Simulation summary

MS1 predicts that AgTlSiSe4 in I-4 has a unit cell volume (Z = 2) of 377.3 Å³. r2SCAN predicts that Ag8CuNi in Cmmm has a unit cell volume of 319.4 Å³ and a number of formula units Z of 2.